{"formula": "LaCuOSe (lanthanum copper oxyselenide)", "sg": "#129", "case": "+2% axial strain along [100] at fixed cross-section", "measured": "unstrained LaCuOSe (P4/nmm): band gap 2.8 eV (direct)", "xc": "HSE06", "calculated minimum direct band gap [eV]": 2.640}
{"formula": "ordered Rb0.5K0.5PdF3", "sg": "#31", "xc": "r2SCAN", "volume [Å^3/atom]": 15.7}